DFT results

| formula | space group | functional | result |
|---|---|---|---|
| BaRh5Sb2 | #71 | DFT-r2SCAN | states at Fermi level with spin-orbit coupling 0.61 per eV per atom |
| Sb8Te9 | #166 | r2SCAN+rVV10 | states at Fermi level with spin-orbit coupling 0.03 per eV per atom |
| Ca2Cu3AuAs4 | #115 | DFT-r2SCAN | states at Fermi level with spin-orbit coupling 0.31 per eV per atom |
| epsilon-Hf3N2 | - | DFT-r2SCAN | states at Fermi level with spin-orbit coupling 0.25 per eV per atom; cohesive energy with spin-orbit coupling 7.14 eV/atom |
| Sc5Ru4Ir | #123 | DFT-r2SCAN | states at Fermi level with spin-orbit coupling 0.60 per eV per atom; cohesive energy with spin-orbit coupling 5.76 eV/atom |
| La2Pd3CuSb4 | #115 | DFT-r2SCAN | states at Fermi level with spin-orbit coupling 0.34 per eV per atom |
| Ba2Pt4ZnIn3 | P-4m2 | DFT-r2SCAN | states at Fermi level with spin-orbit coupling 0.50 per eV per atom |
| Mg2Pd8Sn | C2/m | DFT-r2SCAN | states at Fermi level with spin-orbit coupling 0.34 per eV per atom |